DFT results

* NdPdZn (P-62m, No. 189): r2SCAN meta-GGA average QTAIM atomic volume of Nd 20.2 Å³, average QTAIM atomic volume of Pd 24.1 Å³, average QTAIM atomic volume of Zn 18.3 Å³
* Ca₃CoGa₃ (C2/m, No. 12): r2SCAN meta-GGA average QTAIM atomic volume of Ca 15.6 Å³, average QTAIM atomic volume of Co 20.3 Å³, average QTAIM atomic volume of Ga 31.7 Å³
* Cl₅FK₂Re (I4mm, No. 107): r²SCAN+rVV10 average QTAIM atomic volume of K 21.6 Å³, average QTAIM atomic volume of Re 12.8 Å³, average QTAIM atomic volume of Cl 29.2 Å³, average QTAIM atomic volume of F 18.6 Å³
* CuPS3 (C2/m): r²SCAN+rVV10 average QTAIM atomic volume of Cu 11.1 Å³, average QTAIM atomic volume of P 10.6 Å³, average QTAIM atomic volume of S 24.3 Å³
* Ca3Ga2 (Immm): r2SCAN meta-GGA average QTAIM atomic volume of Ca 16.8 Å³, average QTAIM atomic volume of Ga 42.5 Å³
* InNi₄Tm (F-43m, No. 216): r2SCAN meta-GGA average QTAIM atomic volume of Tm 13.6 Å³, average QTAIM atomic volume of Ni 13.2 Å³, average QTAIM atomic volume of In 17.1 Å³
* CCo₂GeNp (Cmcm, No. 63): r2SCAN meta-GGA average QTAIM atomic volume of Np 18.3 Å³, average QTAIM atomic volume of Co 12.1 Å³, average QTAIM atomic volume of Ge 15.6 Å³, average QTAIM atomic volume of C 10.9 Å³
* Co₂NiPd₆ (Fmmm, No. 69): r2SCAN meta-GGA average QTAIM atomic volume of Co 10.6 Å³, average QTAIM atomic volume of Ni 10.8 Å³, average QTAIM atomic volume of Pd 15.3 Å³